DFT results

Within DFT-HSE06, Li₂AgAsI₆ (R3̄) (at 4 GPa) is found to have a change in cell volume of -13.40 %. Within r2SCAN+rVV10, Ge2MnSe4 (R-3m) (at 2 GPa) is found to have a change in cell volume of -4.340 %. Within DFT-r2SCAN, ordered Sc₀.₄In₀.₂Ga₀.₄N (R3m) (at 3 GPa) is found to have a change in cell volume of -1.346 %. Within DFT-PBEsol, TiSiC₂ (R3m) (at 3 GPa) is found to have a change in cell volume of -1.525 %.